With r²SCAN+U, we obtain for Cs2CdNiF6 (cesium cadmium nickel fluoride) in #225 a unit cell volume of 645.2 Å³, a number of atoms in the cell of 40 and a volume per atom of 16.13 Å³.
Calculations on COSn4 in #10 with MS0 yield a unit cell volume of 113.8 Å³ and a number of atoms in the cell of 6.
Calculations on Ba2SiO2S2 in P21/m with r²SCAN yield a unit cell volume of 309.5 Å³, a number of formula units Z of 2 and a volume per atom of 22.11 Å³.
Calculations on Ag2AlInS2Se2 in #5 with PET-OMat-S (machine-learned potential) yield a unit cell volume of 402.1 Å³ and a number of atoms in the cell of 16.
Calculations on Cu5SnPb intermetallic in #123 with PET-OMat-S (machine-learned potential) yield a unit cell volume (Z = 1) of 116.0 Å³.
Calculations on germanium diarsenide (GeAs2) in #205 with WC yield a unit cell volume of 247.0 Å³ and a number of formula units Z of 4.
With r²SCAN, we obtain for Ti3Al5 intermetallic in #123 a unit cell volume of 128.3 Å³, a number of formula units Z of 1 and a volume per atom of 16.03 Å³.
Calculations on ε-Fe2N-type ditungsten carbide with r²SCAN yield a unit cell volume (9 atoms) of 112.7 Å³.